DFT results

| Compound | Symmetry | Theory | Total magnetic moment [μB/formula unit] |
|---|---|---|---|
| Br2 Cs1 F1 Sn1 | #63 | DFT-r2SCAN | 0.00 |
| Br4 Cu1 Fe1 | #112 | r²SCAN+U | 0.00 |
| O8 Sc1 Ta1 Zr2 | #121 | DFT-r2SCAN | 0.00 |
| Li6AlP3 | I-4m2 | LAK | 0.00 |